Calculated properties

formula	space group	case	method	remark	result	expt.
β-Si3N4	P63/m	P on Si's site next to interstitial O	PBE0	-	donor level (+/0) above Ev 1.73 eV; acceptor level (0/-) above Ev 2.03 eV	-
AgAuBa4O6	No. 63	silver-on-barium antisite, Wyck. 8e, frac. coords [0.35, 0, 0]	r2SCAN with HSE06 band edges	-	acceptor level (0/-) above Ev 0.66 eV; acceptor level (0/-) below Ec 2.40 eV; transition level (-/3-) above Ev 2.27 eV; transition level (-/3-) below Ec 0.79 eV	-
F2OPt	No. 29	oxygen vacancy	DFT-HSE06	further charges may be stable	acceptor level (0/-) above Ev 1.32 eV; acceptor level (0/-) below Ec 1.10 eV	-
antiperovskite Ca3OSn	-	nickel incorporated on the calcium sublattice	r2SCAN with HSE06 band edges	further charges may be stable	double acceptor level (-/2-) above Ev 0.02 eV; double acceptor level (-/2-) below Ec 0.35 eV	-
NOS2Y3	No. 12	oxygen-on-sulfur antisite, 4i site at (0.22, 0, 0.15)	DD-RSH-CAM	-	donor level (+/0) above Ev 0.86 eV; donor level (+/0) below Ec 2.94 eV	-
zinc blende Si0.5Ge0.5	-	pair made of antimony incorporated on the silicon sublattice and a silicon vacancy, alloy in an ordered configuration	DFT-r2SCAN	Sb_Si–v_Si(-1) can rearrange into a lower defect; Sb_Si–v_Si(-2) can rearrange into a lower defect; Sb_Si–v_Si can rearrange into a lower defect	double acceptor level (-/2-) above Ev 0.60 eV	-
Ag2S2SnTe	No. 44	aluminum incorporated on the tin sublattice	DFT-HSE06	-	acceptor level (0/-) above Ev 0.04 eV; acceptor level (0/-) below Ec 0.90 eV	-
CuInSiS4	I-4	Tm on In's site	DFT-HSE06	4f levels left out	transition level (0/2-) above Ev 2.69 eV; transition level (0/2-) below Ec 0.03 eV	-
Mg4Nb2O9	No. 165	interstitial niobium	DFT-HSE06	-	transition level (4+/3+) above Ev 2.80 eV; transition level (4+/3+) below Ec 2.47 eV; triple donor level (3+/2+) above Ev 3.23 eV; triple donor level (3+/2+) below Ec 2.04 eV	-
ordered In0.5Al0.5P	No. 122	magnesium incorporated on the indium sublattice	DFT-HSE06	-	acceptor level (0/-) above Ev 0.05 eV; acceptor level (0/-) below Ec 2.30 eV	-
alpha-quartz SiO2	P3221	F on O's site next to interstitial F	DFT-HSE06	-	transition level (0/2-) above Ev 7.07 eV; transition level (0/2-) below Ec 0.71 eV	-
beta-gallia	-	pair made of carbon incorporated on the oxygen sublattice and an oxygen vacancy	PBE0	C_O–v_O(+6) may not be converged; the host may rearrange around C_O–v_O(+4); the host may rearrange around C_O–v_O(+6)	transition level (6+/4+) above Ev 2.03 eV	-
Ga2P4Sr3	No. 15	lithium incorporated on the strontium sublattice, Wyck. 4e, frac. coords [0, 0.1, 0.25]	r2SCAN with HSE06 band edges	-	transition level (+/-) above Ev 0.31 eV; transition level (+/-) below Ec 1.46 eV	-
SSe2	No. 5	phosphorus incorporated on the sulfur sublattice	r2SCAN+rVV10 with HSE06 band edges	-	acceptor level (0/-) above Ev 0.82 eV; acceptor level (0/-) below Ec 1.23 eV	-
Pt3Se8Ta2	No. 55	tantalum-on-platinum antisite, Wyckoff site 2a, x = 0, y = 0, z = 0	r2SCAN with HSE06 band edges	-	triple donor level (3+/2+) above Ev 0.11 eV; triple donor level (3+/2+) below Ec 1.06 eV; double donor level (2+/+) above Ev 0.56 eV; double donor level (2+/+) below Ec 0.61 eV; donor level (+/0) above Ev 1.13 eV; donor level (+/0) below Ec 0.04 eV	-
CuPt-ordered InGaP2	R3m	P vacancy, site 3a at 0 0 0.62	DFT-HSE06	-	donor level (+/0) above Ev 0.95 eV; donor level (+/0) below Ec 0.53 eV; acceptor level (0/-) above Ev 1.07 eV; acceptor level (0/-) below Ec 0.41 eV	-
B2Cu2S3Se	No. 5	sulfur vacancy, 4c site (0.25, 0.77, 0.31)	DFT-HSE06	further charges may be stable	transition level (2+/0) above Ev 0.60 eV; transition level (2+/0) below Ec 1.97 eV; acceptor level (0/-) above Ev 1.39 eV; acceptor level (0/-) below Ec 1.18 eV; double acceptor level (-/2-) above Ev 2.02 eV; double acceptor level (-/2-) below Ec 0.55 eV	-
CuP3Si2	No. 9	copper-on-silicon antisite, Wyckoff site 4a, x = 0.01, y = 0.25, z = 0.5	r2SCAN with HSE06 band edges	further charges may be stable	acceptor level (0/-) above Ev 0.05 eV; acceptor level (0/-) below Ec 0.93 eV; double acceptor level (-/2-) above Ev 0.51 eV; double acceptor level (-/2-) below Ec 0.47 eV; triple acceptor level (2-/3-) above Ev 0.88 eV; triple acceptor level (2-/3-) below Ec 0.10 eV	-
S3SnSr	No. 62	interstitial sulfur	DFT-HSE06	-	transition level (2+/0) above Ev 0.62 eV; transition level (2+/0) below Ec 0.99 eV	-
O20Sn7Ti3	No. 65	titanium vacancy, Wyckoff site 2a, x = 0, y = 0, z = 0	r2SCAN with HSE06 band edges	-	transition level (3-/4-) above Ev 1.91 eV; transition level (3-/4-) below Ec 1.80 eV	-
BaCuScS3	Cmcm	S vacancy, site 8f at 0 0.37 0.55	DFT-HSE06	further charges may be stable	double donor level (2+/+) above Ev 1.14 eV; double donor level (2+/+) below Ec 0.63 eV; donor level (+/0) above Ev 1.37 eV; donor level (+/0) below Ec 0.40 eV	-
wolframite indium orthoniobate	-	interstitial niobium	DD-RSH-CAM	-	double donor level (2+/+) above Ev 4.20 eV; double donor level (2+/+) below Ec 1.75 eV; donor level (+/0) above Ev 4.53 eV; donor level (+/0) below Ec 1.42 eV; acceptor level (0/-) above Ev 5.18 eV; acceptor level (0/-) below Ec 0.77 eV	-
Ba2InO3F	P4/nmm	Ba vacancy, site 2c at 0.25 0.25 0.38	r2SCAN with HSE06 band edges	further charges may be stable	double acceptor level (-/2-) above Ev 0.77 eV; double acceptor level (-/2-) below Ec 2.85 eV	-
Ga2GeNa2O6	No. 12	germanium vacancy	DFT-HSE06	-	donor level (+/0) above Ev 1.30 eV; donor level (+/0) below Ec 3.85 eV; transition level (0/3-) above Ev 2.58 eV; transition level (0/3-) below Ec 2.57 eV; transition level (3-/4-) above Ev 3.29 eV; transition level (3-/4-) below Ec 1.86 eV	-
2H-carborundum	-	arsenic incorporated on the silicon sublattice	DFT-HSE06	further charges may be stable	donor level (+/0) above Ev 3.11 eV; donor level (+/0) below Ec 0.05 eV	SiC (4H, P63mc): defect level below the conduction band = 67 meV (for As, donor, hexagonal site, Hall effect), defect level below the conduction band = 127 meV (for As, donor, cubic site)
CdGaPS	R3m	In on Cd's site	DFT-HSE06	-	donor level (+/0) above Ev 2.11 eV; donor level (+/0) below Ec 0.02 eV	-
F2Sr2Te	No. 139	interstitial strontium	DD-RSH-CAM	further charges may be stable	double donor level (2+/+) above Ev 2.31 eV; double donor level (2+/+) below Ec 1.58 eV; donor level (+/0) above Ev 3.69 eV; donor level (+/0) below Ec 0.20 eV	-
AlGa2Sb3	No. 119	magnesium incorporated on the aluminum sublattice	DFT-HSE06	-	acceptor level (0/-) above Ev 0.02 eV; acceptor level (0/-) below Ec 1.16 eV	-
rubidium dihydrogen phosphite	No. 14	rubidium vacancy, Wyck. 4e, frac. coords [0.4, 0.24, 0.49]	r2SCAN with HSE06 band edges	further charges may be stable	acceptor level (0/-) above Ev 2.39 eV; acceptor level (0/-) below Ec 5.71 eV	-
Li2ZnSnSe4	Pc	Sb on Sn's site	r2SCAN with HSE06 band edges	-	donor level (+/0) above Ev 1.32 eV; donor level (+/0) below Ec 1.26 eV; acceptor level (0/-) above Ev 1.86 eV; acceptor level (0/-) below Ec 0.72 eV	-
Al10O16Zn	No. 160	aluminum vacancy, Wyckoff site 3a, x = 0, y = 0, z = 0.62	r2SCAN with HSE06 band edges	-	triple acceptor level (2-/3-) above Ev 2.59 eV; triple acceptor level (2-/3-) below Ec 3.81 eV	-
double perovskite La2O6PtZn	-	oxygen vacancy, Wyck. 4e, frac. coords [0.35, 0.21, 0.05]	r2SCAN with HSE06 band edges	further charges may be stable	double donor level (2+/+) above Ev 0.58 eV; double donor level (2+/+) below Ec 2.77 eV; donor level (+/0) above Ev 1.13 eV; donor level (+/0) below Ec 2.22 eV	-